DFT results

Q: What does r²SCAN+rVV10 give for SrMgTe2 (Pnma) (remark: without LO-TO splitting)?
A: The highest phonon wavenumber at q = 0 (without LO–TO splitting) is 309 cm^-1.